Calculated properties

r2SCAN+rVV10 predicts that the (101̄0) surface plane of hexagonal RbAlF₄ (rubidium tetrafluoroaluminate) [P6̄2m] has a surface energy σ of 0.47 J/m².
DFT-r2SCAN predicts that the (101) surface plane of tetragonal Ni₁₄BeGe₅ [P4/nmm] (NM calculation) has a surface energy σ of 2.00 J/m².
DFT-PBEsol gives the (100) surface plane of orthorhombic ordered Cd₀.₂Hg₀.₈Te [Imm2] (4.6 Å thin film) a surface energy σ of 0.16 J/m².
BEEF-vdW predicts that the (100) surface plane of orthorhombic Cu₂Zn₃ [Fdd2] (4.3 Å thin film) (remark: doubtful: it includes the strain energy of another functional's geometry) has a surface energy σ of 0.75 J/m².
DFT-r2SCAN gives the (0001) surface plane of trigonal Ti₇CdB₁₂Sb [P3m1] a surface energy σ of 0.29 J/m².
HISS gives the (100) surface plane of tetragonal SrCuSF [P4/nmm] (17.5 Å thin film) (remark: doubtful: it includes the strain energy of another functional's geometry) a surface energy σ of 0.69 J/m².
r2SCAN+rVV10 gives the (001) surface plane of triclinic C₆H₅O₄N₃ [P1̄] a surface energy σ of 0.18 J/m².
DFT-r2SCAN gives the (110) surface plane of orthorhombic La₃NbO₇ [Pnma] (terminated by half a layer of O, with O, O, 2 O, 2 O, 2 La, La₂Nb₂, 2 La, 2 O, 2 O, O, O, 2 O and O beneath) a surface energy σ of 0.84 J/m².
DFT-r2SCAN predicts that the (221) surface plane of tetragonal SrPd₄As₂ [P4₂/mnm] has a surface energy σ of 1.00 J/m².
DFT-r2SCAN predicts that the (100) surface plane of orthorhombic BaTbCuTeS₂ [Pnma] has a surface energy σ of 0.55 J/m².
r2SCAN+rVV10 predicts that the (101̄) surface plane of monoclinic Ba₂Sb₃ [P2₁/c] (Sb-terminated, with 4 Sb beneath) has a surface energy σ of 0.53 J/m².
r2SCAN+rVV10 gives the (103) surface of Zn4Sb2Te3 [I41/amd] a surface energy σ of 0.50 J/m².